Formula, Symmetry, Theory, Result
In2Al4As5P, "P3m1, #156", PBEsol, unit cell volume (Z = 1) 289.5 Å³
InGaAlP3, "Cm, #8", PET-MAD-S 1.6 (machine-learned potential), unit cell volume (12 atoms) 264.2 Å³; volume per atom 22.01 Å³
W2N, I41/amd, PET-OMAD-S (machine-learned potential), unit cell volume (12 atoms) 143.5 Å³; volume per atom 11.95 Å³
AuGeSeS2, "C2/m, #12", rVV10, unit cell volume (20 atoms) 478.0 Å³